Within r2SCAN, Li<sub>3</sub>NbTe<sub>4</sub> (space group P-43m) is found to have a minimum optical phonon frequency ω<sub>min</sub> at the Γ point (imaginary modes negative) of 34.43 cm⁻¹, an orientation-averaged phonon thermal conductivity at 300 K of 1.300 W m-1 K-1 and a Tr(κ<sub>L</sub>)/3 at 300 K with zero isotopic mass variance of 1.313 W m-1 K-1.